Simulation summary

When Ga5SnSb3Te (space group P1) is calculated with r2SCAN+rVV10, the magnetic moment is 0.00 μB/formula unit.
When CuCrO4 (space group #63) is calculated with WC (remark: other calculations of this phase find no net moment), the magnetic moment is 0.98 μB/formula unit.